Calculated properties

compound & space group & method & result \\
\hline
Sc$_{2}$S$_{2}$Te & Immm & PET-OMAD-S (machine-learned potential) & unit cell volume 241.3 Å³; number of formula units Z 2 \\
Ti$_{2}$Ir$_{7}$ & Fmmm & SevenNet-l3i5 (machine-learned potential) & unit cell volume (Z = 4) 558.9 Å³ \\